With r²SCAN with HSE06's shift, we obtain for non-crystalline Ge-Te-S-Sb (30 at.% Te, 19 at.% S and 13 at.% Sb, balance Ge) (remark: a learned potential made the glass) a refractive index (1550 nm) of 4.375.
Calculations on non-crystalline As-Se-Ge (34 at.% Se and 21 at.% Ge, balance As) with r²SCAN with HSE06's shift (remark: a learned potential made the glass) yield a refractive index (1550 nm) of 3.312.
Calculations on non-crystalline Ge-Se-Te-Sb (31 at.% Se, 21 at.% Te and 16 at.% Sb, balance Ge) with r²SCAN with HSE06's shift (remark: a learned potential made the glass) yield a refractive index (1550 nm) of 4.118.
With r²SCAN with HSE06's shift, we obtain for non-crystalline Si-Ge-Se (33 at.% Ge and 33 at.% Se, balance Si) (remark: a learned potential made the glass) a refractive index (1550 nm) of 3.383.
With r²SCAN with HSE06's shift, we obtain for amorphous Ge28Sb27Te23Se22 (remark: a learned potential made the glass) a refractive index (1550 nm) of 4.713.
Calculations on non-crystalline Te-Sb-As (27 at.% Sb and 20 at.% As, balance Te) with r²SCAN with HSE06's shift (remark: a learned potential made the glass) yield a refractive index (1550 nm) of 4.801.
Calculations on non-crystalline As-Te-Sb-In (31 at.% Te, 17 at.% Sb and 13 at.% In, balance As) with r²SCAN with HSE06's shift (remark: a learned potential made the glass) yield a refractive index (1550 nm) of 4.808.
With r²SCAN with HSE06's shift, we obtain for non-crystalline Se-Sb-Ge (31 at.% Sb and 22 at.% Ge, balance Se) (remark: a learned potential made the glass) a refractive index (1550 nm) of 3.819.
With r²SCAN with HSE06's shift, we obtain for non-crystalline Te-Se-Ge (36 at.% Se and 25 at.% Ge, balance Te) (remark: a learned potential made the glass) a refractive index (1550 nm) of 3.130.
Calculations on amorphous Ge6Sb6Te71Se17 with r²SCAN with HSE06's shift (remark: a learned potential made the glass) yield a refractive index (1550 nm) of 4.331.
Calculations on non-crystalline S-As-Se (39 at.% As and 21 at.% Se, balance S) with r²SCAN with HSE06's shift (remark: a learned potential made the glass) yield a refractive index (1550 nm) of 2.549.
Calculations on non-crystalline As-Se-Ge-Te (39 at.% Se, 13 at.% Ge and 8 at.% Te, balance As) with r²SCAN with HSE06's shift (remark: a learned potential made the glass) yield a refractive index (1550 nm) of 3.207.